Computed values

orthorhombic GaAl3N4 (space group #31) | DFT-r2SCAN | shear elastic modulus: 128 GPa | Young's modulus E: 318 GPa | Poisson's ratio: 0.24 | theoretical density: 4.03 g/cm³ | B: 207 GPa | universal anisotropic index: 0.06
rhombohedral BaF (space group #166) | DFT-r2SCAN | shear elastic modulus: 11.8 GPa | Young's modulus E: 31.4 GPa | Poisson's ratio: 0.33 | theoretical density: 4.29 g/cm³ | B: 31.5 GPa | universal anisotropic index: 1.2
CsCuO (space group Cmcm) | r2SCAN+rVV10 | shear elastic modulus: 7.7 GPa | Young's modulus E: 21.0 GPa | Poisson's ratio: 0.35 | theoretical density: 4.67 g/cm³ | B: 21.9 GPa | universal anisotropic index: 1.8
tetragonal CeRh2B2C (space group #139) | DFT-r2SCAN | shear elastic modulus: 63 GPa | Young's modulus E: 173 GPa
Mg2RhPd (space group P4/mmm) | DFT-r2SCAN | shear elastic modulus: 59.9 GPa | Young's modulus E: 153 GPa | Poisson's ratio: 0.28 | theoretical density: 7.07 g/cm³ | B: 116 GPa | universal anisotropic index: 0.20
orthorhombic LiHf2N3 (space group #63) | DFT-r2SCAN | shear elastic modulus: 63 GPa | Young's modulus E: 163 GPa
orthorhombic Sr2RhPtZn (space group #44) | DFT-r2SCAN | shear elastic modulus: 30.8 GPa | Young's modulus E: 80.5 GPa | Poisson's ratio: 0.31 | theoretical density: 7.80 g/cm³ | B: 69.2 GPa | universal anisotropic index: 0.35
MnFePd6 (space group P4/mmm) | DFT-r2SCAN | shear elastic modulus: 66.6 GPa | Young's modulus E: 177 GPa | Poisson's ratio: 0.33 | theoretical density: 10.7 g/cm³ | B: 175 GPa | universal anisotropic index: 0.91